Within hybrid DFT (HSE06), n-type carriers in PrBi2O4Cl (P4/mmm) is found to have a peak thermoelectric power factor per relaxation time at 300 K of 2.5 ×10¹⁰ W/(m K² s), a peak thermoelectric power factor per relaxation time at 600 K of 7.0 ×10¹⁰ W/(m K² s) and a peak thermoelectric power factor per relaxation time at 900 K of 13 ×10¹⁰ W/(m K² s).
Sr2GaAlS5 (Cmc2_1) was studied in DFT (r2SCAN), where its calculated energy gap of the non-polar reference equals 0.70 eV.
W4PtGaS8 (F-43m) was studied in DFT-PBEsol, where its K0 equals 143 GPa.
Within r²SCAN + SOC, n-type carriers in Lu2MoO6 (C2/c) (remark: The electrons are so heavy that they may hop rather than move in bands, which the calculation assumes) is found to have a peak thermoelectric power factor per relaxation time at 300 K of 2.9 ×10¹⁰ W/(m K² s), a peak thermoelectric power factor per relaxation time at 600 K of 2.9 ×10¹⁰ W/(m K² s) and a peak thermoelectric power factor per relaxation time at 900 K of 2.8 ×10¹⁰ W/(m K² s).
ordered BaSe0.8Te0.2 (Immm) (lattice parameters set to Pb5Se4Te values) was studied in DFT-PBEsol (remark: doubtful), where its calculated bandgap equals 1.01 eV.
Sr6Si2NF (Fm-3m) was studied in HSE06 + SOC, where its intrinsic Seebeck coefficient at 300 K with DOS scattering equals -116 uV/K, its intrinsic Seebeck coefficient at 600 K with DOS scattering equals -30 uV/K and its intrinsic Seebeck coefficient at 900 K with DOS scattering equals -6 uV/K.
PrMo2Si2C (P4/mmm) was studied in DFT (r2SCAN), where its C11 equals 395 GPa, its C12 equals 92.7 GPa, its C13 equals 87.1 GPa, its C33 equals 298 GPa, its C44 equals 89.1 GPa and its C66 equals 78.0 GPa.
Within DFT (r2SCAN), TaNbB3 (Cmcm) is found to have an interband contribution to ε2 at 3 eV of 14 and an interband contribution to ε2 at 5 eV of 11.